Zr$_{6}$Ti$_{4}$MgAg (space group I4/mmm); r2SCAN; volume 21 Å³ per atom
Na$_{2}$MgMn$_{2}$P$_{2}$F$_{2}$ (space group P$\bar{3}$m1); r2SCAN; volume 17 Å³ per atom